First-principles data

Crystal & Space group & System & Method & Electronic heat capacity coefficient γ [mJ/(mol K²)] & observed \\
\hline
FeB4 & P63/mmc & (10-10) surface, 7.4 Å film & PBEsol+DMFT & 12.565 & - \\
Mn2PtAl3 & #123 & - & PBEsol+DMFT & 44.796 & - \\
CuAg3V4O12 & #71 & - & PBEsol+DMFT & 51.94 & - \\
MoCo3 & #139 & - & PBEsol+DMFT & 25.700 & - \\
Mn2Fe2Ni3 & #44 & - & PBEsol+DMFT & 58.681 & - \\
Rh3PtAl4 & Pmmm & at 6 GPa & PBEsol+DMFT & 4.752 & - \\
TaNi2Al3(110) surface & #123 & 4.0 Å thick layer & PBEsol+DMFT & 11.118 & - \\
CoPt3Ni3 & R3m & (11-20) surface, 4.0 Å film & PBEsol+DMFT & 158.62 & - \\
Ta5Cu & P2/m & - & PBEsol+DMFT & 9.924 & - \\
NbRuCo & #194 & - & PBEsol+DMFT & 7.974 & - \\
CoInSi & P21/m & +2% biaxial strain in the (010) plane & PBEsol+DMFT & 4.791 & - \\
ordered In0.5Ga0.5Ni & #123 & - & PBEsol+DMFT & 2.290 & - \\
MgCoSb & #216 & - & PBEsol+DMFT & 9.951 & - \\
Hf2CoSi2 & #12 & - & PBEsol+DMFT & 8.690 & - \\
4H-NbSe2 & #187 & - & PBEsol+DMFT & 7.884 & NbSe2 (P63/mmc): Sommerfeld coefficient = 20.49 mJ/(mol K²) \\
CoRh6Pt & #123 & - & PBEsol+DMFT & 49.280 & - \\
RuPt2Al4 & R-3m & - & PBEsol+DMFT & 4.564 & - \\
ordered Co3Al0.5Ga0.5Si2 & #191 & - & PBEsol+DMFT & 17.220 & - \\
CuNb2Se6 & #12 & atomically thin sheet, 1 monolayer & PBEsol+DMFT & 9.135 & - \\
Co3Sn2Pd2Ni & #115 & - & PBEsol+DMFT & 128.56 & - \\
VMoS3Se & #156 & - & PBEsol+DMFT & 14.394 & - \\
MgPd5As & P4/mmm & - & PBEsol+DMFT & 4.298 & - \\
Nb3WS8 & R-3m & - & PBEsol+DMFT & 22.62 & - \\
TiNi & #129 & - & PBEsol+DMFT & 7.854 & - \\
ordered Ba0.5Ca0.5RuO3 & #31 & - & PBEsol+DMFT & 31.195 & - \\
MnAl2B2 & P4/mbm & - & PBEsol+DMFT & 25.955 & - \\
ZrNiGe(001) surface & #62 & 3.6 Å thick layer & PBEsol+DMFT & 5.922 & - \\
FeNi3B4 & #25 & - & PBEsol+DMFT & 27.616 & - \\
Ti2CoP & #38 & - & PBEsol+DMFT & 15.636 & - \\
Zr2WTiTe8 & #12 & - & PBEsol+DMFT & 20.05 & - \\
ordered Sr0.5Ca0.5NbO3 & #123 & 1/1 SL & PBEsol+DMFT & 4.195 & - \\
YTi2Ru3 & #123 & - & PBEsol+DMFT & 5.574 & - \\